{"formula": "KCuI2Br6", "sg": "P-1, #2", "xc": "r2SCAN+rVV10", "unit cell volume (10 atoms) [Å³]": 340.7}
{"formula": "Ag2CuTaSe4", "sg": "P-42m, #111", "xc": "r2SCAN+rVV10", "volume of the unit cell (Z = 1) [Å³]": 211.8}
{"formula": "Th2S3-type Ti2O3", "sg": "Pnma", "xc": "r2SCAN+U", "unit cell volume (20 atoms) [Å³]": 183.4}
{"formula": "ScGa4AlP6", "sg": "P3m1, #156", "xc": "OFR2", "unit cell volume [Å³]": 251.4, "number of formula units Z": 1, "volume per atom [Å³]": 20.95}